First-principles data

At the r2SCAN level, Zn4Ti (space group Imma, No. 74) shows a volume of 14.6 Å³ per atom.

At the r2SCAN level, Rh4TiZr2As4 (space group Pm, No. 6) shows a volume of 17.0 Å³ per atom.